Computed values

Task: estimate the r2SCAN result for monoclinic Y4CTe2Se (No. 10).
Answer: average Bader charge of Y 1.72 e, average Bader charge of C -2.45 e, average Bader charge of Te -1.41 e and average Bader charge of Se -1.60 e